First-principles data

- Mg4In2N in I41/amd: DFT-r2SCAN optical dielectric constant (real part, 633 nm) 10, ε2 at 633 nm 23
- InTe in C2/m: r2SCAN+rVV10 formation energy relative to the convex hull 31 meV atom⁻¹, energy of cohesion 2.98 eV per atom, calculated density 6.25 g/cm3, ΔEf with SOC -0.404 eV per atom [measured: InTe (I4/mcm): formation enthalpy -17.2 kcal/mol (298 K); InTe (tetragonal, I4/mcm): density 6.29 g/cm³]